Simulation summary

tetragonal Co7Ni2Al (P4/mmm), double counting: fixed, bands: r2scan, kelvin: 600 by r2SCAN+DMFT at 600 K with a fixed double counting => magnetic-ion PDOS normalized to the total DOS at the poorer DMFT gap edge (0 when the gap is absent or determined by a wide band) 0.00 %, site-averaged persistent magnetic moment μ_Co in DMFT 0.96 Bohr magnetons
tetragonal HfRhPtIn (I-4m2) by DFT-PBEsol => C13 168.6 GPa, C33 287.7 GPa, C44 83.21 GPa, polarization-averaged intraband plasma energy 2.177 eV, bare c-axis plasma frequency ω_p,c 2.742 eV, ρ_0λ averaged over transport directions 48.67 10⁻¹⁶ Ω m²